{"formula": "ZrSe2 (zirconium(IV) selenide)", "sg": "P-6m2", "xc": "r2SCAN+rVV10", "closest Zr–Se contact distance [Å]": 2.68}
{"formula": "Al3Ga2Zn2", "sg": "C2/m", "xc": "r2SCAN", "Zn 3d contribution to N(EF) in states per eV per Zn atom": 0.015, "Ga 4s contribution to N(EF) in states per eV per Ga atom": 0.11, "Ga 4p contribution to N(EF) in states per eV per Ga atom": 0.29, "Al 3p contribution to N(EF) in states per eV per Al atom": 0.24}
{"formula": "Bi2Mg4RbAs", "sg": "P4/mmm", "xc": "r2SCAN + SOC", "valence-band spin splitting [meV]": 0.00, "valence-band spin-splitting constant [eV Å]": 0.00, "spin splitting of the conduction band [meV]": 0.00, "CB spin-splitting coefficient α [eV Å]": 0.00}
{"formula": "Y2Ru2Ga", "sg": "Immm", "xc": "r2SCAN", "Im ε_inter at ħω = 0.5 eV": 45, "Im ε_inter at ħω = 0.75 eV": 33, "Im ε_inter at ħω = 1 eV": 40, "Im ε_inter at ħω = 1.25 eV": 37, "Im ε_inter at ħω = 1.5 eV": 23, "Im ε_inter at ħω = 2 eV": 16}
{"formula": "PuHgBr6", "sg": "C2/m", "xc": "r2SCAN+rVV10", "DOS-weighted average of E − E_VBM over occupied Br 4p states [eV]": -1.63}
{"formula": "AuAgSe2", "sg": "C2/m", "xc": "HSE06", "calculated band gap with SOC [eV]": 0.00}
{"formula": "InPtHfLi", "sg": "F-43m", "xc": "r2SCAN", "density of states effective mass for electrons [m0]": 2.7, "CB effective density of states at 300 K [per cm³]": 1.1e+20, "ΔE to next CB [eV]": 0.90, "mh* [m0]": 0.60, "density-of-states mass md* for holes [m0]": 3.8, "effective density of states in the valence band at 300 K [per cm³]": 1.8e+20}
{"formula": "crystalline W3TaN4 on amorphous HfO2", "xc": "r2SCAN", "remark": "a learned potential made the glass; this method failed its lab check", "effective gate work function φm,eff [eV]": 4.915}
{"formula": "Rb4CdV5O15Cl", "sg": "P4", "xc": "r2SCAN + SOC", "valence-band spin splitting [meV]": 1, "spin splitting of the conduction band [meV]": 0.00}
{"formula": "Al2Hf", "sg": "I41/amd", "xc": "r2SCAN", "ħω_p (intraband, unscreened) [eV]": 3.91, "minimum unscreened plasma energy over polarizations [eV]": 3.14, "lowest volume plasmon energy Ep [eV]": 16.60, "solar energy absorption of an opaque layer [%]": 41, "daylight transmission at 10 nm thickness [%]": 20, "width of the hyperbolic region [eV]": 0.00}
{"formula": "Sn2In2Ba3", "sg": "C2/m", "xc": "r2SCAN", "colour parameter L*": 72, "a* value": -3, "yellowness (b*)": 1, "chroma in the CIE L*a*b* colour space": 3}
{"formula": "SnPbY2O6", "sg": "R-3", "xc": "evGW@r2SCAN", "calculated band gap Eg [eV]": 4.79}
{"formula": "ordered W0.5Mo0.5S2", "sg": "P-3m1", "case": "point defect Re_W", "xc": "r2SCAN+rVV10 with HSE06 band edges", "remark": "further charges may be stable", "number of unpaired electrons per defect of charge +1": 0.00, "number of unpaired electrons per defect of charge 0": 1}
{"formula": "AgNi(CO3)2", "sg": "C2/c", "xc": "r2SCAN+U", "maximum spin moment within an atomic sphere [μ_B]": 1.74}
{"formula": "AgCrPuO6", "sg": "P-31c", "xc": "r2SCAN+U", "electric field gradient (EFG) Vzz at silver nuclei [×10²¹ V/m²]": 0.94, "η of the EFG at Ag": 0.00, "electric field gradient (EFG) Vzz at chromium nuclei [×10²¹ V/m²]": -1.98, "η of the EFG at Cr": 0.00, "magnitude of CQ(Cr) [MHz]": 7.19, "highest Cr NQR frequency [MHz]": 3.59}
{"formula": "Cr4SnS8", "sg": "F-43m", "case": "spins parallel", "xc": "HSE06", "calculated band gap Eg [eV]": 0.00}
{"formula": "Al4ZrTiO10", "sg": "Amm2", "xc": "MACE-MPA-0 (machine-learned potential)", "volume [Å3/atom]": 11.0}
{"formula": "Ga4AlSb5", "sg": "R3m", "case": "Ga vacancy, site 3a at 0 0 0", "xc": "HSE06", "(-3/-2) CTL above the VBM [eV]": 0.77, "(-3/-2) CTL below the CBM [eV]": 0.20}
{"formula": "Ce(001) bonded to Zr-ended aluminium diboride-type ZrB2(0001)", "xc": "r2SCAN+rVV10", "ideal work of separation (W_sep) [J/m²]": 2.82, "work of adhesion (limited to the metal's work of cohesion) [J/m²]": 2.82, "angle of contact [°]": 22, "equilibrium interfacial distance d0 [Å]": 2.89}
{"formula": "Hg3MgSeTe3", "sg": "R3m", "xc": "HLE17", "remark": "doubtful: the gap is so narrow that the bands may be inverted", "electron effective mass m* [m0]": 0.03}
{"formula": "Au6Pd2Ti", "sg": "C2/m", "xc": "r2SCAN", "Im ε_inter at ħω = 0.5 eV": 65, "Im ε_inter at ħω = 0.75 eV": 42, "Im ε_inter at ħω = 1 eV": 35, "Im ε_inter at ħω = 1.25 eV": 32, "Im ε_inter at ħω = 1.5 eV": 37, "Im ε_inter at ħω = 2 eV": 40}
{"formula": "CuAuZnPbSe4", "sg": "I-4", "xc": "PET-MAD-S 1.6 (machine-learned potential)", "minimum optical phonon frequency ω_min at the Γ point (imaginary modes negative) [1/cm]": 21.81}
{"formula": "CuLiSe2", "sg": "Pnnm", "xc": "r2SCAN+rVV10", "magnetic moment [μ_B/atom]": 0.00}
{"formula": "SrRh4Sb2", "sg": "P42/mnm", "xc": "r2SCAN", "plasma energy ħω_p [eV]": 3.55, "square root of the mean-square Fermi velocity [×10⁵ m/s]": 3.79, "λ × ρ0 [×10⁻¹⁶ Ω m²]": 15.5, "smallest principal plasma frequency [eV]": 2.48, "largest intraband plasma frequency [eV]": 5.05, "ρλ along the most favorable axis [×10⁻¹⁶ Ω m²]": 7.52}
{"formula": "MnAg2Cs2Cl6", "sg": "C2/m", "xc": "r2SCAN+U+rVV10", "Néel temperature [K]": 5.3, "T_ord (mean field) [K]": 13, "θCW [K]": -19}
{"formula": "K2Ca2USe6", "sg": "C2/m", "xc": "r2SCAN+rVV10", "formation energy from the elements [eV per atom]": -1.67}
{"formula": "Hg3O2", "sg": "Cc", "xc": "HSE06 with spin-orbit coupling", "energy gap Eg from the HSE06 hybrid functional with spin–orbit interaction [eV]": 1.99, "HSE06 spin-splitting energy ΔE at the VBM [meV]": 22, "spin splitting at the bottom of the conduction band with the HSE06 hybrid functional [meV]": 2, "CBM k-linear spin-splitting strength (HSE06+SOC) [eV Å]": 0.06, "proportion of Rashba-type spin texture at the CB edge calculated with HSE06 [%]": 68, "single-axis share of the spin texture at the conduction band minimum in HSE06 [%]": 78}
{"formula": "ZnRh4Sc2Y", "sg": "R-3m", "xc": "r2SCAN", "plasma energy ħω_p [eV]": 4.48, "square root of the mean-square Fermi velocity [×10⁵ m/s]": 7.03, "λ × ρ0 [×10⁻¹⁶ Ω m²]": 17.6, "smallest principal plasma frequency [eV]": 4.45, "largest intraband plasma frequency [eV]": 4.55, "ρλ along the most favorable axis [×10⁻¹⁶ Ω m²]": 16.9}
{"formula": "Ru2EuAs2", "sg": "I4/mmm", "xc": "r2SCAN", "11 component of the elastic stiffness tensor in Voigt notation [GPa]": 218, "12 component of the elastic stiffness tensor in Voigt notation [GPa]": 85.8, "13 component of the elastic stiffness tensor in Voigt notation [GPa]": 55.5, "33 component of the elastic stiffness tensor in Voigt notation [GPa]": 63.3, "44 component of the elastic stiffness tensor in Voigt notation [GPa]": 42.2, "66 component of the elastic stiffness tensor in Voigt notation [GPa]": 99.7}
{"formula": "NiVSi", "sg": "Pnma", "xc": "r2SCAN", "calculated band gap Eg [eV]": 0.00}
{"formula": "Ca2SiO4(010)/rhombohedral Ga2O3(01-12) interface", "xc": "r2SCAN+rVV10 with HSE06 band edges", "ΔEv (Ca2SiO4 relative to Ga2O3) [eV]": 0.04, "ΔEc (Ca2SiO4 relative to Ga2O3) [eV]": 1.33}
{"formula": "Sr5Mn4O10(CO3)", "sg": "Pm", "xc": "HSE06", "calculated direct gap Eg^dir [eV]": 3.35}